1. SnSc3O (#221): DFT-HSE06 cell volume V (5 atoms) 86.86 Å³
2. CuPt6Sb (#225): DFT (LDA) unit cell volume (Z = 4) 481.3 Å³, volume per atom 15.04 Å³
3. Ga2Ca2Se2S3 (#164): optB86b-vdW cell volume 217.9 Å³, number of atoms in the cell 9
4. ordered MgS0.5Se0.25Te0.25 (#12): DFT-PBEsol cell volume 322.4 Å³, number of atoms in the cell 16, volume per atom 20.15 Å³